ruthenium dioxide (P4₂/mnm, #136), dilute Ag impurity / DFT (r2SCAN) (remark: it replaces Ru) / dissolution enthalpy under solute-saturated conditions: 1.72 eV / misfit volume ΔV: 6.1 Å³ per solute atom / magnetic moment m of the solute: 0.1 Bohr magnetons
YNi₄As₂ (yttrium nickel arsenide) (P4₂/mnm, #136), dilute Cu impurity / DFT (r2SCAN) (remark: it replaces Ni) / dissolution enthalpy under solute-saturated conditions: 0.31 eV / misfit volume ΔV: 2.1 Å³ per solute atom
Chevrel-phase SrMo₆S₈, dilute Mn impurity / DFT (r2SCAN) (remark: it replaces Sr) / dissolution enthalpy under solute-saturated conditions: 0.51 eV / misfit volume ΔV: -2.9 Å³ per solute atom / magnetic moment m of the solute: -4.1 Bohr magnetons
TiRe (Pm-3m), dilute Al solute / DFT (r2SCAN) (remark: it replaces Re) / dissolution enthalpy under solute-saturated conditions: -0.04 eV / misfit volume ΔV: 2.2 Å³ per solute atom
molybdenum phosphide (P6̄m2, #187), dilute V impurity / DFT (r2SCAN) (remark: it replaces Mo) / dissolution enthalpy under solute-saturated conditions: 0.09 eV / misfit volume ΔV: -2.1 Å³ per solute atom
dimolybdenum nitride (I4₁/amd, #141), dilute Nb-on-Mo substitution (Nb_Mo) / DFT (r2SCAN) / dissolution enthalpy under solute-saturated conditions: 0.41 eV / misfit volume ΔV: 1.7 Å³ per solute atom
Ti₂AlC MAX phase (P6₃/mmc, #194), dilute Au impurity / DFT (r2SCAN) (remark: it replaces Al) / dissolution enthalpy under solute-saturated conditions: 0.36 eV / misfit volume ΔV: -0.8 Å³ per solute atom
VCr₂C (vanadium chromium carbide) (Cmcm, #63), dilute Ge impurity / DFT (r2SCAN) (remark: it replaces V) / dissolution enthalpy under solute-saturated conditions: 1.13 eV / misfit volume ΔV: 1.8 Å³ per solute atom
ordered Hf₀.₁₂₅Ti₀.₈₇₅N (Fm3̄m, #225), dilute Au impurity / DFT (r2SCAN) (remark: it replaces N) / dissolution enthalpy under solute-saturated conditions: 4.62 eV / misfit volume ΔV: 16.5 Å³ per solute atom
Nb₅Se₄ (niobium selenide) (I4/m, #87), dilute Mn impurity / DFT (r2SCAN) (remark: it replaces Nb) / dissolution enthalpy under solute-saturated conditions: 0.48 eV / misfit volume ΔV: 0.6 Å³ per solute atom / magnetic moment m of the solute: 3.8 Bohr magnetons
tantalum digermanide (P6₂22, #180), dilute Ga impurity / DFT (r2SCAN) (remark: it replaces Ge) / dissolution enthalpy under solute-saturated conditions: -0.22 eV / misfit volume ΔV: -0.1 Å³ per solute atom
Ti₃SiN (Cmcm, #63), dilute Co impurity / DFT (r2SCAN) (remark: it replaces Si) / dissolution enthalpy under solute-saturated conditions: 0.64 eV / misfit volume ΔV: -0.2 Å³ per solute atom / magnetic moment m of the solute: 1.4 Bohr magnetons
CuAu-I-type platinum manganese, dilute Ru impurity / DFT (r2SCAN) (remark: it replaces Pt) / dissolution enthalpy under solute-saturated conditions: 0.01 eV / misfit volume ΔV: -2.5 Å³ per solute atom
WC-type niobium nitride (P6̄m2, #187), dilute Si impurity / DFT (r2SCAN) (remark: it replaces Nb) / dissolution enthalpy under solute-saturated conditions: 4.24 eV
Nb5Ge3 (I4/mcm), dilute Sn solute / DFT (r2SCAN) (remark: it replaces Ge) / dissolution enthalpy under solute-saturated conditions: 0.28 eV / misfit volume ΔV: 6.9 Å³ per solute atom
Yb-Pd compound Yb₃Pd (Pnma, #62), dilute Si impurity / DFT (r2SCAN) (remark: it replaces Pd) / dissolution enthalpy under solute-saturated conditions: 0.47 eV / misfit volume ΔV: 1.4 Å³ per solute atom
α-zirconium monosilicide (Pnma, #62), dilute Mn impurity / DFT (r2SCAN) (remark: it replaces Zr) / dissolution enthalpy under solute-saturated conditions: 1.08 eV / misfit volume ΔV: -4.2 Å³ per solute atom / magnetic moment m of the solute: 3.8 Bohr magnetons
G-phase Zr₆Co₁₆Si₇, dilute Mo impurity / DFT (r2SCAN) (remark: it replaces Zr) / dissolution enthalpy under solute-saturated conditions: 0.25 eV / misfit volume ΔV: -5.7 Å³ per solute atom
3R-niobium diselenide (R3m, #160), dilute Al impurity / r2SCAN+rVV10 (remark: it replaces Nb) / dissolution enthalpy under solute-saturated conditions: 1.80 eV / misfit volume ΔV: -0.1 Å³ per solute atom
Heusler Co₂MnSi (Fm3̄m, #225), dilute Sr impurity / DFT (r2SCAN) (remark: it replaces Mn) / dissolution enthalpy under solute-saturated conditions: 4.90 eV / misfit volume ΔV: 14.1 Å³ per solute atom / magnetic moment m of the solute: -0.1 Bohr magnetons
Fe-Pt compound Fe₄Pt (I4/m, #87), dilute Al impurity / DFT (r2SCAN) (remark: it replaces Fe) / dissolution enthalpy under solute-saturated conditions: 0.89 eV / misfit volume ΔV: 1.0 Å³ per solute atom / magnetic moment m of the solute: -0.1 Bohr magnetons
Ba-Ag-Sn compound BaAg₂Sn₂ (I4/mmm, #139), dilute Si impurity / DFT (r2SCAN) (remark: it replaces Sn) / dissolution enthalpy under solute-saturated conditions: 0.13 eV / misfit volume ΔV: -13.8 Å³ per solute atom
Al₃TiN₄ (aluminum titanium nitride) (Pm3̄m, #221), dilute Si impurity / DFT (r2SCAN) (remark: it replaces Ti) / dissolution enthalpy under solute-saturated conditions: 0.74 eV / misfit volume ΔV: -4.9 Å³ per solute atom
Mg2Cu3Si (P63/mmc), dilute B solute on Si's site / DFT (r2SCAN) / dissolution enthalpy under solute-saturated conditions: 1.03 eV / misfit volume ΔV: -8.7 Å³ per solute atom